Simulation summary

La2Pt6Si (space group P-3m1); r²SCAN; field gradient's asymmetry (La): 0.00; field gradient Vzz (Si): -2.55 ×10²¹ V/m²; field gradient's asymmetry (Si): 0.00
Ba2Cu3AgO4 (space group C2/m), external pressure of 4.5 GPa; HSE; lowest optical phonon at the zone centre (negative if imaginary): 37.10 cm⁻¹
Ti2MoMn3 (space group P4/mmm); r2SCAN + spin-orbit coupling; magnetic anisotropy constant: -0.13 MJ/m³; magnetic anisotropy energy: -0.062 meV per magnetic atom; spin magnetisation: 0.12 T
ordered Ga0.25Al0.75N (space group Pmn21), nitrogen on the aluminum site, 2a position (0, 0.83, 0.5), optimal growth conditions for forming this defect; r2SCAN with HSE06 band edges; formation energy with Fermi level at valence band top (charge +2): 5.58 eV; formation energy with Fermi level at valence band top (charge +1): 6.76 eV; formation energy with Fermi level at valence band top (charge 0): 9.14 eV; formation energy with Fermi level at valence band top (charge -1): 11.77 eV; formation energy with Fermi level at valence band top (charge -3): 19.51 eV; formation energy with Fermi level at valence band top (charge -4): 24.41 eV
BiGa2Se4 (space group P4/nnc), at a temperature of 600 K; r2SCAN+rVV10; cubic forces at classical thermal displacements percent of harmonic: 25; four phonon percent of heat carrying phonons scattering: 12; tunnelling percent of conductivity: 10
MgFe4P12 (space group Im-3); r²SCAN; states at the Fermi level per eV per atom of its element (Fe 3d): 0.96; states at the Fermi level per eV per atom of its element (P 3p): 0.16
wurtzite indium phosphide; r2SCAN+rVV10; nearest neighbours (In–P): 2.55 Å
KAlAs2O7 (space group P-1), at a temperature of 600 K; r²SCAN; median free path (heat carriers): 1.1 nm; median speed (heat carriers): 2.1 km/s; median lifetime (heat carriers): 0.67 ps
Ba3Pt2O7 (space group Cc); r²SCAN; states at the Fermi level: 0.23 per eV per atom
Pt3S2 (space group R32); HISS; lowest optical phonon at the zone centre (negative if imaginary): 103.3 cm⁻¹
P63mc AlN(11-20)/F-43m BN(110); r2SCAN+rVV10; work of separation: 1.27 J/m²; shortest distance across: 1.44 Å; interface dipole: -1.16 eV
Cs3RbPd2Te4 (space group C2); r²SCAN; shortest distance from Pd to its first shell of neighbours: 2.669 Å; longest distance from Pd to its first shell of neighbours: 2.684 Å
R-3m Bi(01-12)/I4/mmm SrO2(001); r2SCAN+rVV10 (remark: this method failed a lab check: work of separation); work of separation: 0.397 J/m²
Hf2MoO6 (space group P-1); r2SCAN+U (remark: the magnetic order is undecided); largest atomic moment: 1.15 μB; magnetisation: 0.23 T; lead of parallel spins over the best other order: 0.0 meV per magnetic atom
Ti2NiPdSn2 (space group Pm); r2SCAN shifted to the HSE06 gap; refractive index at long wavelengths: 4.67; electronic permittivity: 21.8; refractive index at 589 nm: 4.81; birefringence at long wavelengths: 0.063; birefringence at 589 nm: 0.222; onset of direct absorption at 1 per μm: 1.16 eV
Sr3Ca3As4P2 (space group P-62m), electrons; r2SCAN + spin-orbit coupling (remark: The undoped crystal's own electrons and holes change the coefficient by 10 μV/K or more up to 10¹⁸ per cm³ at 600 K and up to 10¹⁹ at 900 K, and the second set's often at heavier doping and lower temperature too. Those values hang on the gap, and on giving electrons and holes the same relaxation time. r2SCAN usually makes a gap too narrow. HSE06 gives these bands a gap of 0.65 eV); Seebeck coefficient at 900 K (doping 1e+18 per cm³): -195 μV/K; Seebeck coefficient at 900 K (doping 1e+19 per cm³): -287 μV/K; Seebeck coefficient at 900 K (doping 1e+20 per cm³): -242 μV/K; Seebeck coefficient at 900 K (doping 1e+21 per cm³): -110 μV/K
trigonal silver fulminate (AgNCO) (space group R-3); r²SCAN; lowest optical phonon at the zone centre (negative if imaginary): 19.67 cm⁻¹; mean electronic relative permittivity: 3.526; long-wavelength refractive index (mean over directions): 1.878; birefringence (extraordinary less ordinary index): 0.359
Mg2AlSbO6 (space group R3); r²SCAN; computed least direct gap: 4.26 eV; computed band gap with spin-orbit coupling: 4.16 eV
Rb4LiPu3O12 (space group I4/m); r2SCAN+U; net spin moment (with spin-orbit coupling): 2.75 μB per formula unit
Hf(S0.7405Te0.2595)2 (space group P-3m1), random alloy; HSE; computed band gap with spin-orbit coupling: 0.84 eV; least direct gap at the points calculated: 1.97 eV
Cs2La6Au3Te12 (space group Cmcm); r²SCAN; volume: 38.5 Å³ per atom
Y2FeSbO7 (space group Imma); r2SCAN+U; computed band gap: 2.43 eV
La3BiTe3 (space group R-3); r2SCAN + spin-orbit coupling (remark: The undoped crystal's own electrons and holes change the coefficient by 10 μV/K or more up to 10¹⁹ per cm³ at 600 K and up to 10²⁰ at 900 K, and the second set's often at heavier doping and lower temperature too. Those values, of which some even have their sign reversed, hang on the gap, and on giving electrons and holes the same relaxation time. r2SCAN usually makes a gap too narrow. HSE06 gives these bands a gap of 0.49 eV); undoped conductivity over relaxation time (a, 300 K): 0.0017 ×10¹⁸ per Ω m s; undoped conductivity over relaxation time (a, 600 K): 0.16 ×10¹⁸ per Ω m s; undoped conductivity over relaxation time (a, 900 K): 0.87 ×10¹⁸ per Ω m s; undoped conductivity over relaxation time (c, 300 K): 0.0011 ×10¹⁸ per Ω m s; undoped conductivity over relaxation time (c, 600 K): 0.12 ×10¹⁸ per Ω m s; undoped conductivity over relaxation time (c, 900 K): 0.70 ×10¹⁸ per Ω m s
ordered In0.75Ga0.25As (space group Amm2); r²SCAN; energy of mixing from InAs and GaAs in the P42/mnm structure: 18.15 meV/atom
Y2Ni4IrAs3 (space group P-4m2); r²SCAN; resistivity times mean free path along worst axis: 58.0 ×10⁻¹⁶ Ω m²
amorphous Si oxynitride with 78% N; r2SCAN+rVV10 (remark: a learned potential made the glass); density: 2.90 g/cm³
amorphous Ge15S50Se35; r²SCAN (remark: a learned potential made the glass); static dielectric constant: 6.17
(013) NiCuGe2 surface (space group Pmma), spin-paired calculation; r²SCAN (remark: perhaps lowered by a distortion); surface energy: 1.05 J/m²
HgBeS2 (space group I-42d), lithium dopant on a beryllium site, at the allowed chemical potentials that minimize its formation energy; r2SCAN with HSE06 band edges (remark: further charges may be stable); formation energy with Fermi level at valence band top (charge +3): 0.10 eV; formation energy with Fermi level at valence band top (charge +2): 1.13 eV; formation energy with Fermi level at valence band top (charge +1): 0.84 eV; formation energy with Fermi level at valence band top (charge -1): 1.49 eV
Sr3Mn2O6 (space group R-3c); r2SCAN+U; rms displacement at 298 K (Sr, c): 0.073 Å; rms displacement at 298 K (Sr, perpendicular to c): 0.072 Å; rms displacement at 298 K (Mn, c): 0.060 Å; rms displacement at 298 K (Mn, perpendicular to c): 0.070 Å; rms displacement at 298 K (O, c): 0.076 Å; rms displacement at 298 K (O, perpendicular to c): 0.081 Å
Eu2Cu2SiGe (space group P-6m2), on the lattice of Ca2Cu2SiGe; r²SCAN (remark: doubtful: it relaxed to a cell whose proportions differ from the given one's by over 8%); lowest optical phonon at the zone centre (negative if imaginary): 76.79 cm⁻¹
non-crystalline SiO2-Na2O (molar ratio 81.5:18.5); r2SCAN+rVV10 (remark: a learned potential made the glass); density: 2.33 g/cm³